Crystal	Space group	Method	Unit cell volume (12 atoms) [Å³]
strontium lanthanum silver sulfide SrLaAgS3	P21/m, no. 11	r2SCAN+rVV10	285.2